Calculated properties

GeTi₂O₆ (#5) by PBE → unit-cell volume 328.5 Å³, number of formula units Z 2, volume per atom 18.25 Å³
La2NiCu (P4/mmm) by r2SCAN → unit cell volume (4 atoms) 92.50 Å³, volume per atom 23.12 Å³
M-fergusonite samarium orthotantalate by r2SCAN → unit cell volume (24 atoms) 309.4 Å³
GaSc₃N₄ (#31) by r2SCAN → cell volume 371.5 Å³, number of formula units Z 4
ordered CsCuCl₁.₅Br₁.₅ (#8) by PET-OMat-S (machine-learned potential) → cell volume (20 atoms) 622.0 Å³, volume per atom 31.10 Å³
ordered Ge₀.₅Sn₀.₅PbC (#156) by LDA → volume of the unit cell 121.1 Å³, number of atoms in the cell 6
InLu₃Ga₄O₁₂ (#146) by SevenNet-l3i5 (machine-learned potential) → unit cell volume (hexagonal axes, Z = 3) 729.1 Å³, volume per atom 12.15 Å³
Co₂FeZn (#123) by SevenNet-0 (machine-learned potential) → unit cell volume (4 atoms) 46.49 Å³, volume per atom 11.62 Å³
beta-oxygen by rVV10 (remark: doubtful) → cell volume V (hexagonal axes) 106.0 Å³, number of atoms in the cell 6
PtCoRuSi₆ (#42) by MACE-MPA-0 (machine-learned potential) → unit cell volume 530.1 Å³, number of atoms in the cell 36
PbSiCSn (#156) by HSE06 → cell volume (4 atoms) 87.89 Å³
Cs2Ca2AsSb (P4mm) by PBEsol → unit-cell volume (6 atoms) 233.0 Å³
rutile iridium(IV) oxide by vdW-DF3-opt2 → cell volume (6 atoms) 64.53 Å³
TaSi₃CGe₃ (#160) by r2SCAN → volume of the conventional unit cell (hexagonal axes) 451.9 Å³, number of formula units Z 3
Al₂BaGe (#63) by r2SCAN → cell volume (Z = 4) 401.0 Å³
BiSF (#186) by PBEsol → cell volume 127.3 Å³, number of formula units Z 2